Calculated properties

crystal; symmetry; measured; method; result
rhombohedral CoZrF6; R-3; -; r²SCAN+U; "maximum on-site magnetic moment 2.66 μB; saturation magnetisation μ_0M_s 0.00 T; energy advantage of parallel spin alignment over the best alternative arrangement -1 meV per magnetic atom"
SrY₂BeO₅; P1̄; -; r²SCAN; net magnetization 0.00 Bohr magnetons per atom
NbTaW2; Cmm2; -; PBEsol; "lowest zone-center optical phonon frequency (negative if imaginary) 89.66 cm⁻¹; e-ph coupling constant 0.353; electron mean free path at 300 K 11.08 nm"
copper diphosphide; P2₁/c; formation enthalpy = -29 kcal/mol (298 K); r²SCAN; heat of formation -0.17 eV/atom
VCuGa₂; P4/mmm; -; r²SCAN; net magnetization 0.00 Bohr magnetons per atom
KHCl2; R-3m; -; DD-r²SCANH; calculated electronic band gap 9.25 eV
LaRh₃SnS₂; R3̄m; -; PBE; net magnetization 0.00 Bohr magnetons per atom
antifluorite dilithium selenide; -; -; PBEsol; "lowest zone-center optical phonon frequency (negative if imaginary) 286.2 cm⁻¹; average κL at 300 K 10.94 W/m·K; κl,avg (300 K, no isotope scattering) 11.94 W/m·K"